Calculated properties

Task: estimate the r2SCAN meta-GGA result for Ga₂Ni₅Pt₂ (space group No. 12).
Answer: field gradient Vzz (Ga) -1.61 ×10²¹ V/m², field gradient's asymmetry (Ga) 0.23, quadrupole coupling size (Ga) 6.64 MHz and highest NQR line (Ga) 3.35 MHz

Task: estimate the PET-OMat-S (machine-learned potential) result for CuRuW₂ (space group No. 123).
Answer: volume 14.5 Å³/atom

Q: What does r2SCAN meta-GGA give for BaMg₆Sn₂ (space group No. 123)?
A: The wavelength (dip in reflectance) is 440 nm and the reflectance (dip in reflectance) is 64 %.

Task: estimate the r2SCAN meta-GGA result for AgO₁₂Pd₇ (space group No. 10).
Answer: density 7.62 g/cm³, energy above competing phases -2 meV/atom, cohesive energy 3.78 eV/atom and states at Fermi level 0.26 per eV per atom

Task: estimate the r²SCAN with HSE06 band edges result for interstitial Tl (Tlᵢ) in S₃TaTl (space group No. 62) (in the growth that favours it most).
Answer: formation energy with Fermi level at valence band top (charge +1) 0.67 eV

Task: estimate the r²SCAN+rVV10 result for La₄P₂STe (space group No. 10).
Answer: colour CIELAB (L*) 56, colour CIELAB (a*) -10, colour CIELAB (b*) -6 and colour CIELAB (C*) 11

Q: What does r2SCAN meta-GGA give for PdSn₃Sr₃ (space group No. 12)?
A: The mean Bader basin volume (Sr) is 21.5 Å³, the mean Bader basin volume (Pd) is 28.6 Å³ and the mean Bader basin volume (Sn) is 40.4 Å³.

Q: What does r²SCAN+rVV10 with HSE06 band edges give for F-43m GaP(110) on P-3m1 SrMg2As2(0001)?
A: The valence offset (film less substrate) is -0.0645 eV and the conduction offset (film less substrate) is 0.290 eV.